Calculated properties

Calculations on Mn1 O9 P3 in P1̄ with HSE06 yield a calculated direct band gap of 3.51 eV.

With HSE06, we obtain for C₁₂H₁₂CuN₂O₂S in P1̄ a calculated direct band gap of 3.28 eV.

Calculations on the ruthenium arsenide RuAs₄ in C2/c with HSE06 yield a calculated direct band gap of 1.27 eV.

With HSE06, we obtain for the radium zinc arsenide RaZn₂As₂ in I4/mmm a calculated direct band gap of 0.95 eV, a calculated band gap including spin-orbit coupling of 0.36 eV and a calculated spin-orbit-corrected direct band-gap energy of 0.84 eV.